Computed values

alpha-bismuth triborate
functional: HSEsol
unit-cell volume: 226.2 Å³
number of atoms in the cell: 20

tantalum dinitride (C2/m)
functional: r2SCAN+rVV10
unit-cell volume: 2055 Å³
number of formula units Z: 48